Calculated properties

compound; symmetry; system; functional; result
tetragonal Zn₃Zr₂; P4/mbm; -; r2SCAN; "intraband plasma frequency 1.95 eV; Fermi velocity vF (rms) 2.97 ×10⁵ m/s; ρ0 × λ 42.4 ×10⁻¹⁶ Ω m²; min. plasma freq. 1.67 eV; largest principal plasma frequency 2.42 eV; product of resistivity and electron mean free path along the most favourable axis 28.8 ×10⁻¹⁶ Ω m²"
(001)-oriented cubic Sr₂P surface; Fd3̄m; 9.3 Å film; PBEsol; work function φ 2.70 eV
tetragonal Al₅AgTi; P4/mmm; -; EAM (force field); bulk modulus 86 GPa
tetragonal MgHo₂Ge₂; P4/mbm; -; r2SCAN; "Im ε_inter at ħω = 3 eV 15; Im ε_inter at ħω = 5 eV 9.0"